Simulation summary

According to PET-OMat-S (machine-learned potential), TaMoN2 (P-6m2) has a lowest zone-centre optic mode frequency (negative when imaginary) of 150.0 cm^-1.